First-principles data

Formula, Space group, Method, Calculated band gap [eV]
orthorhombic Cl8K3Pu2, Cmmm, HSE06 hybrid DFT, 0.00
monoclinic LiO2Y, -, r2SCAN0, 6.91
orthorhombic Ce3N6Re, Cmc21, HSE06 hybrid DFT, 0.00
rhombohedral Br8GeK3Tl3, R-3m, HSE06 hybrid DFT, 3.82